DFT results

With DFT (r2SCAN), we obtain for IrPdB (Fdd2, No. 43) an Ir 5d projected DOS at the Fermi level (states/eV per Ir atom) of 0.51, a Pd 4d projected DOS at the Fermi level (states/eV per Pd atom) of 0.47 and a B 2p projected DOS at the Fermi level (states/eV per B atom) of 0.099.
Calculations on BaMg₂LaFe (Imma, No. 74) (ordered Imma structure) with DFT (PBEsol) yield an electronic DOS in a window of about ±0.4 eV centered on the Fermi energy of 0.776 states/eV per atom and a total energy with respect to the P4/mmm-ordered phase of 36.06 meV/atom.
With Boltzmann equation in r2SCAN, we obtain for CuGaAl₄Se₈ (P4̄2m, No. 111) a r2SCAN BTE coherent share of κ_lat at room temperature of 2.26 %, a ratio of largest to smallest principal lattice thermal conductivity at room temperature from the phonon Boltzmann equation at the r²SCAN level of 1.71, a 300 K lattice thermal conductivity (LTC) in the lowest-κ direction from r2SCAN Boltzmann transport calculations of 4.12 W/mK, an average frequency-normalised phonon linewidth at room temperature (Boltzmann transport, r2SCAN) of 1.14 % and an average lattice thermal conductivity at room temperature (r2SCAN) of 6.06 W/mK.
Calculations on amorphous In₀.₅Ga₀.₃₅Zn₀.₀₉Al₀.₀₆O₁.₄₅₅ with r2SCAN+rVV10 (remark: a learned potential made the glass) yield a mass density of 5.91 g cm⁻³.